First-principles data

Ce₂SnS₅ (#55) / r2SCAN / Sn–S nearest-neighbor distance 2.57 Å / Ce–S nearest-neighbor distance 2.81 Å
Y₃CuSiS₇ (#173), chromium replacing copper / r2SCAN with HSE06 band edges (remark: further charges may be stable) / no-phonon line energy for hole trapping by the defect in charge state +1 1.50 eV / Franck–Condon shift for hole capture at charge +1 0.64 eV / average vibrational quantum for hole capture by a center of charge +1 26 meV / lower-bound Huang-Rhys factor for capture of a hole by the defect with charge +1 24.7 / classical energy barrier for hole capture by multiphonon emission at charge +1 0.29 eV / luminescence band maximum for radiative capture of a hole by the defect with charge +1 0.86 eV
C₁₂H₁₂CuN₈ (#2) / r2SCAN+rVV10 / number of 1s electrons per hydrogen atom in filled states 0.7 / occupied H 1s band center relative to the valence band maximum -6.34 eV
Li₄SrN₂ (#141), n-type carriers / HSE06 + SOC / S (600 K, doping 1e+18 cm⁻³) -430 uV/K / S (600 K, doping 1e+19 cm⁻³) -238 uV/K / S (600 K, doping 1e+20 cm⁻³) -88 uV/K
BiCu2AlSe4 (I-42m), holes / r2SCAN + SOC (remark: The undoped crystal's own electrons and holes change the coefficient by 10 μV/K or more up to 10¹⁹ per cm³ at 300 K, up to 10²⁰ at 600 K and up to 10²⁰ at 900 K, and the second set's often at heavier doping and lower temperature too. Those values hang on the gap, and on giving electrons and holes the same relaxation time. r2SCAN usually makes a gap too narrow. HSE06 gives these bands a gap of 0.38 eV) / S (300 K, doping 1e+18 cm⁻³) 148 uV/K / S (300 K, doping 1e+19 cm⁻³) 313 uV/K / S (300 K, doping 1e+20 cm⁻³) 201 uV/K / S (300 K, doping 1e+21 cm⁻³) 63 uV/K
SrCu₂GaSe₄ (#121) / r2SCAN / electric field gradient Vzz at Sr 0.01 ×10²¹ V/m² / electric field gradient Vzz at Cu 1.64 ×10²¹ V/m² / quadrupole asymmetry parameter for copper 0.00 / magnitude of the Cu quadrupole coupling constant 8.71 MHz / maximum copper nuclear quadrupole resonance (NQR) frequency 4.36 MHz / electric field gradient Vzz at Ga -0.12 ×10²¹ V/m²
VF4 (C2/m) / r2SCAN+U+rVV10 / V–F nearest-neighbor distance 1.73 Å
amorphous Si71H24B5 at 1.995 g/cm³ / r2SCAN+rVV10 (remark: a learned potential made the glass; the alloy has partly unmixed) / amorphous limit of thermal conductivity (Cahill–Pohl) at 300 K 1.0 W/m-K / high-T Cahill-Watson-Pohl minimum thermal conductivity 1.2 W/m-K / speed of sound (longitudinal) 6.84 km/s / shear-wave velocity VS 4.04 km/s
Ta₃AlC (#63) / r2SCAN / shear modulus 110 GPa / E-modulus 284 GPa / Poisson's coefficient ν 0.29 / volumetric mass density 13.1 g cm⁻³ / bulk modulus 218 GPa / AU 0.80
SrAlF₅ (#14), fluorine vacancy defect, 4e site (0.22, 0.61, 0.85) / r2SCAN with HSE06 band edges / trap level Et − Ev (1+/0) 7.67 eV / trap depth Ec − Et (1+/0) 2.14 eV / trap level Et − Ev (0/1-) 8.24 eV / trap depth Ec − Et (0/1-) 1.57 eV
Zr₃CdH (#221) / r2SCAN / ħω_p 3.41 eV / root mean square (RMS) electron velocity on the Fermi surface 4.54 ×10⁵ m/s / bulk resistivity × electron mean free path 19.4 ×10⁻¹⁶ Ω m²
CeEuCo₄Si₄ (#123) / r2SCAN / net spin moment 0.57 Bohr magnetons per atom
RhZn3 (P63/mmc) / r2SCAN / Rh 4d partial density of states at the Fermi level per eV per Rh atom 0.55 / Zn 3d partial density of states at the Fermi level per eV per Zn atom 0.011
BaWSe4 (I41/amd), -2% biaxial strain in the (001) plane / r2SCAN / lowest optical-branch frequency at the BZ center (negative for an imaginary mode) -31.95 cm⁻¹
CaLaCo2Al4 (P21/m), (001) surface / RPBE (remark: relaxed again to a volume 8% larger than its try's) / DFT (RPBE) adsorption energy for N* -0.93 eV
Ba₃(BO₃)₂ (#167), (0001) surface plane, terminated by BO₃ over 3 Ba, from the bulk band edges / HSE06 / surface electron affinity -0.86 eV
GdMg₂Cu (#63), (021) surface plane / r2SCAN / E_vac − EF 3.67 eV
BaAgAsS4 (I-4) / r2SCAN+rVV10 (remark: has imaginary modes) / largest imaginary phonon frequency -54 cm⁻¹ / largest phonon frequency in the Brillouin zone 422 cm⁻¹ / maximum ωLO(Γ) 420 cm⁻¹
ZnIn₈Sn₂ (#12) / r2SCAN (remark: elastically unstable) / volumetric mass density 7.16 g cm⁻³
C24H26N4Ni2O16 (P-1) / r2SCAN+rVV10 shifted to the HSE06 gap / lowest photon energy with direct absorption coefficient α_dir ≥ 1 μm⁻¹ 3.59 eV / theoretical onset energy in excess of the band gap Eg 0.03 eV / lowest photon energy with direct absorption coefficient α_dir ≥ 10 μm⁻¹ 3.86 eV / α_direct at λ = 589 nm 0.00 per μm / ideal solar conversion efficiency of a 0.5 micron thick PV cell without phonon-assisted absorption 0.7 %
a-HfO₂–Sc₂O₃–Y₂O₃ (61.1 mol% HfO₂, 30.6 mol% Sc₂O₃, 8.3 mol% Y₂O₃) / r2SCAN+rVV10 (remark: a learned potential made the glass; this method failed its lab check; its conductivities tend to be low) / thermal conductivity at 600 K from Allen-Feldman theory 1.04 W/m-K
Rb₂ZnBr₄ (#14) / r2SCAN+rVV10 / Zn–Br nearest-neighbor distance 2.38 Å / Rb–Br nearest-neighbor distance 3.40 Å
YPd9Zn2 (P4/mmm) / r2SCAN / ε2 at 0.5 eV excluding the intraband (Drude) term 111 / ε2 at 0.75 eV excluding the intraband (Drude) term 45 / ε2 at 1 eV excluding the intraband (Drude) term 27 / ε2 at 1.25 eV excluding the intraband (Drude) term 20 / ε2 at 1.5 eV excluding the intraband (Drude) term 19 / ε2 at 2 eV excluding the intraband (Drude) term 19
Na₂TlAsBr₆ (#146) / r2SCAN+rVV10 shifted to the HSE06 gap / lowest photon energy with direct absorption coefficient α_dir ≥ 1 μm⁻¹ 2.96 eV / theoretical onset energy in excess of the band gap Eg 0.05 eV / lowest photon energy with direct absorption coefficient α_dir ≥ 10 μm⁻¹ 3.35 eV / α_direct at λ = 589 nm 0.00 per μm / ideal solar conversion efficiency of a 0.5 micron thick PV cell without phonon-assisted absorption 4.9 %
1T-PdTe₂, rhenium replacing palladium, 1/9 substitution / PBEsol / density of states within about 0.4 eV of the Fermi energy 0.480 states/eV per atom
CuS₂F (#20) / r2SCAN+rVV10 / dNN(S–S) 1.93 Å / Cu–F nearest-neighbor distance 1.97 Å
Pt₂Au (#71) / LDA / theoretical energy gap 0.00 eV
Ag2CrS2F (P-3m1) / r2SCAN / convex hull distance ΔE_hull 202 meV atom⁻¹ / cohesive energy Ec 3.53 eV per atom / volumetric mass density 5.92 g cm⁻³
RbAu3S2 (P-3m1) / r2SCAN+rVV10 shifted to the HSE06 gap / theoretical onset energy in excess of the band gap Eg 0.38 eV / lowest photon energy with direct absorption coefficient α_dir ≥ 10 μm⁻¹ 2.91 eV / α_direct at λ = 589 nm 0.00 per μm / ideal solar conversion efficiency of a 0.5 micron thick PV cell without phonon-assisted absorption 6.9 %
Mg₁₇Zn₁₁Al (#8) / r2SCAN / heat of formation -0.07 eV per atom
melilite Sr₂CoGe₂O₇, gallium replacing cobalt, 1/4 substitution / r2SCAN / substitutional energy -0.38 eV
Mn₂O(SO₄) (#141) / r2SCAN+U / maximum local magnetic moment 4.15 Bohr magnetons / magnetic polarization J 0.00 T / E(lowest non-FM order) − E(FM) -64 meV per magnetic atom